Simulation summary

Crystal  Symmetry  Method  Result
PbHfO2F2  R3m  PBE  unit cell volume (hexagonal axes, Z = 3) 256.9 Å³
BiSb3  #166  HSE06  volume of the conventional unit cell (hexagonal axes) 785.4 Å³; number of formula units Z 6; volume per atom 32.72 Å³
cubic AlBiO3  -  r²SCAN+SOC  unit cell volume (5 atoms) 53.19 Å³
Au2CuInBi  P3m1  PET-OMAD-S (machine-learned potential)  cell volume 102.2 Å³; number of atoms in the cell 5; volume per atom 20.43 Å³
Rb2Ce2ZrSe6  #12  r²SCAN+rVV10  unit-cell volume 733.3 Å³; number of atoms in the cell 22; volume per atom 33.33 Å³
YScB2N4  #8  r2SCAN  volume of the conventional unit cell 195.8 Å³; number of atoms in the cell 16
HfZr3C  Pm-3m  LDA  conventional cell volume 92.44 Å³; number of formula units Z 1
CuAgAu  #11  r2SCAN  volume of the conventional unit cell (6 atoms) 92.94 Å³